{"formula": "Sn2Se3", "sg": "Cc", "xc": "r2SCAN+rVV10 shifted to the HSE06 gap", "calculated onset energy in excess of the band gap E_g [eV]": 0.35, "photon energy hν at the 10 per micron onset of direct absorption [eV]": 1.82, "direct absorption coefficient at 589 nm [per μm]": 25, "η_max of an ideal 0.5 μm thick solar cell (direct transitions only) [%]": 22.4}